Simulation summary

Within r²SCAN, CaNi₁₂B₆ in R3̄m is found to have a real relative permittivity (n² − k²) at 633 nm of -6.0 and an imaginary part of the dielectric function at 633 nm of 19. MgCuIn in Pnma was studied in r²SCAN, where its real relative permittivity (n² − k²) at 633 nm equals -13 and its imaginary part of the dielectric function at 633 nm equals 10. V₂WMoC₃ in Cm was studied in r²SCAN, where its real relative permittivity (n² − k²) at 633 nm equals 0.78 and its imaginary part of the dielectric function at 633 nm equals 22. Within r²SCAN, TiNb2Pt in Ama2 is found to have a real relative permittivity (n² − k²) at 633 nm of -7.8 and an imaginary part of the dielectric function at 633 nm of 37. Within r²SCAN, NiRhZnAl in F4̄3m is found to have a real relative permittivity (n² − k²) at 633 nm of -3.0 and an imaginary part of the dielectric function at 633 nm of 15. Within r²SCAN, Sc₆Zn₅Ga in Cmmm is found to have a real relative permittivity (n² − k²) at 633 nm of 1.5 and an imaginary part of the dielectric function at 633 nm of 20. LaNiZn₂ in R3m was studied in r²SCAN, where its real relative permittivity (n² − k²) at 633 nm equals -9.3 and its imaginary part of the dielectric function at 633 nm equals 13. Within r²SCAN, Y3IrAg in Fmmm is found to have a real relative permittivity (n² − k²) at 633 nm of -4.1 and an imaginary part of the dielectric function at 633 nm of 16. RhCu₆Au in P4/mmm was studied in r²SCAN, where its real relative permittivity (n² − k²) at 633 nm equals -11 and its imaginary part of the dielectric function at 633 nm equals 20. Within r²SCAN, TbRu3B2 in P6/mmm is found to have a real relative permittivity (n² − k²) at 633 nm of -3.8 and an imaginary part of the dielectric function at 633 nm of 15. Hf₃AsP₂ in P6₃/mmc was studied in r²SCAN, where its real relative permittivity (n² − k²) at 633 nm equals -7.1 and its imaginary part of the dielectric function at 633 nm equals 13. Within r²SCAN, V₄Rh₄Ir₅ in I4/m is found to have a real relative permittivity (n² − k²) at 633 nm of -5.3 and an imaginary part of the dielectric function at 633 nm of 49.